Computed values

1. tetragonal Ge1 Se2 Te1 Th4 (P4/mmm, #123): r²SCAN+rVV10 magnetic moment per formula unit 0.00 μB
2. trigonal Mo2 N3 V1 (P3m1, #156): r2SCAN meta-GGA magnetic moment per formula unit 0.00 μB
3. tetragonal B2 Re1 Ta2 (P4/mbm, #127): DFT (PBE) magnetic moment per formula unit 0.00 μB
4. tetragonal Fe2 O9 Pb3 Ru1 (P4/mmm, #123): HSE06 hybrid DFT (remark: another spin order may be lower) magnetic moment per formula unit 11.91 μB
5. monoclinic Li3 Mn1 O8 P2 (C2/c, #15): r²SCAN+U magnetic moment per formula unit 4.00 μB
6. inverse perovskite Ca3TlN: r²SCAN+rVV10 magnetic moment per formula unit 0.00 μB
7. rhombohedral Ba1 F6 Mn1 (R-3m, #166): SOGGA11 magnetic moment per formula unit 3.00 μB
8. rhombohedral Fe4 O12 V3 (R-3, #148): r²SCAN+U magnetic moment per formula unit 0.00 μB
9. SrAg3Co4O12 (Im-3): r²SCAN+U magnetic moment per formula unit 7.0 μB
10. trigonal Ba3 O9 Rh2 Sr1 (P-3m1, #164): r2SCAN meta-GGA magnetic moment per formula unit 4.00 μB
11. tetragonal Au4 In3 Mn1 (I4/mmm, #139): r2SCAN meta-GGA (remark: another spin order may be lower) magnetic moment per formula unit 4.16 μB
12. Pr24Mg7In (P4/mmm): r2SCAN meta-GGA (remark: 4f moments left out) magnetic moment per formula unit 0.00 μB
13. orthorhombic Ni5 Tl1 (Cmmm, #65): HSE06 hybrid DFT (remark: doubtful: the cell isn't fully relaxed; another spin order may be lower) magnetic moment per formula unit 3.84 μB
14. rhombohedral Pb1 S2 Sr1 (R-3m, #166): r2SCAN meta-GGA magnetic moment per formula unit 0.00 μB
15. orthorhombic C2 Ti1 V2 (Fddd, #70): r2SCAN meta-GGA magnetic moment per formula unit 0.00 μB
16. trigonal Ba2 Se1 (P-3m1, #164): r²SCAN+rVV10 magnetic moment per formula unit 0.10 μB
17. Sc3SiSb (I4/mmm): r2SCAN meta-GGA (remark: the magnetic order is undecided) magnetic moment per formula unit 0.22 μB
18. tetragonal Nb2 Pd1 Ta2 (I4/mmm, #139): r2SCAN meta-GGA magnetic moment per formula unit 0.00 μB
19. CoRh (P3m1): DFT (PBEsol) (remark: another spin order may be lower) magnetic moment per formula unit 1.92 μB
20. orthorhombic Ga1 Ni2 Y2 (Immm, #71): r2SCAN meta-GGA magnetic moment per formula unit 0.00 μB
21. trigonal Sn1 Te4 V1 (P-3m1, #164): DFT-LDA (remark: another spin order may be lower) magnetic moment per formula unit 1.44 μB
22. monoclinic C14H24N2NiO15P4 (C2/c, #15): M08-SO (remark: another spin order may be lower) magnetic moment per formula unit 2.00 μB
23. LiMg3PtAg3 (R-3m): r²SCAN+rVV10 magnetic moment per formula unit 0.00 μB
24. tetragonal Be2 Cu5 Mn1 (I4/mmm, #139): r2SCAN meta-GGA (remark: the magnetic order is undecided) magnetic moment per formula unit 4.21 μB
25. dolomite CaMg(CO3)2 (R-3): r²SCAN+rVV10 magnetic moment per formula unit 0.00 μB
26. Sn3S5 (P21/m): r²SCAN+rVV10 magnetic moment per formula unit 0.00 μB
27. triclinic Cl6 Ge1 K2 Mn1 (P-1, #2): r²SCAN+U+rVV10 magnetic moment per formula unit 0.00 μB
28. tetragonal Cr1 Cu1 S4 Ti1 (P4122, #91): r²SCAN+rVV10 magnetic moment per formula unit 0.00 μB
29. rhombohedral nickel trifluoride (R-3c, #167): optPBE-vdW magnetic moment per formula unit 1.0 μB
30. triclinic Cs1 F6 Re1 (P-1, #2): r2SCAN meta-GGA magnetic moment per formula unit 2.0 μB
31. rhombohedral Cu3 O8 V3 (R-3m, #166): PBE+U (remark: another spin order may be lower) magnetic moment per formula unit 2.00 μB
32. orthorhombic Fe2 O7 V2 (Fdd2, #43): PBE+U (remark: other calculations of this phase find no net moment) magnetic moment per formula unit 8.00 μB